Simulation summary

Formula, Symmetry, Theory, Remark, Result
Hf3O10Se2Zr3, Pc, r2SCAN+rVV10, -, unit cell volume 446.0 Å³; number of formula units Z 2
AsCu3S4, P-43m, PBEsol, -, unit-cell volume (8 atoms) 136.3 Å³
Mg2NSbSr, P4/mmm, PET-OMAD-S (machine-learned potential), -, unit cell volume (Z = 1) 100.7 Å³
hcp Ru, P63/mmc, PBE, -, volume of the unit cell 27.54 Å³; number of atoms in the cell 2
IMg2Sb, R-3m, r2SCAN+rVV10, -, conventional cell volume (hexagonal axes) 715.2 Å³; number of atoms in the cell 24
NbZr3Se8, Pmm2, GFN1-xTB (tight binding), doubtful: it relaxed to a cell whose proportions differ from the given one's by over 8%, cell volume (Z = 1) 268.4 Å³; volume per atom 22.37 Å³
Mg3O4Zn, Pmmm, MACE-MPA-0 (machine-learned potential), -, unit cell volume 78.24 Å³; number of formula units Z 1; volume per atom 9.780 Å³
Mo2Nb2V3, R-3m, r²SCAN, -, "volume of the conventional unit cell (hexagonal axes, 21 atoms) 323.0 Å³; volume per atom 15.38 Å³"
As3Ga8N5, P3m1, rev-vdW-DF2, -, cell volume V 287.1 Å³; number of formula units Z 1
BaO6PbZr2, Pmm2, PBE, -, volume of the unit cell (10 atoms) 150.9 Å³; volume per atom 15.09 Å³
BaSrTi2O6 (BST 50/50), P4mm, RPBE, -, volume of the unit cell (10 atoms) 133.2 Å³
hexagonal La2O3, P-3m1, CHGNet 0.3.0 (machine-learned potential), -, cell volume V (Z = 1) 83.46 Å³
Fe3Ni12Ge, P4/mmm, r²SCAN, -, cell volume V 174.6 Å³; number of atoms in the cell 16
RbNaS, P4/nmm, PET-OMAD-S (machine-learned potential), -, volume of the conventional unit cell (Z = 2) 163.4 Å³
AuCs3Cu2Sb2, C2/m, r²SCAN, -, volume of the unit cell 571.8 Å³; number of atoms in the cell 16
Mn4Ni2PdRh, I4/mmm, r²SCAN, -, unit cell volume 209.9 Å³; number of formula units Z 2; volume per atom 13.12 Å³
AuPd2Zn, Cmmm, MACE-MPA-0 (machine-learned potential), -, unit-cell volume (Z = 2) 124.7 Å³; volume per atom 15.58 Å³
Pt3Si8Ti5, Pm, PET-OMAD-S (machine-learned potential), -, volume of the conventional unit cell 229.7 Å³; number of atoms in the cell 16
Ba8P5At, I-4, r2SCAN+rVV10, -, volume of the conventional unit cell 967.7 Å³; number of formula units Z 2
NiPdSi2, P4mm, LDA, -, volume of the conventional unit cell 49.63 Å³; number of formula units Z 1
In2Te5V2, P63mc, r2SCAN+rVV10, -, cell volume V (54 atoms) 1551 Å³
Ca3PbSn2, Cmcm, r²SCAN, -, cell volume (Z = 4) 739.0 Å³
BIn4NP4, Cm, HSE06, -, volume of the unit cell 403.1 Å³; number of formula units Z 2
CuLaMg3, P21/m, r²SCAN, -, volume of the conventional unit cell 235.6 Å³; number of formula units Z 2; volume per atom 23.56 Å³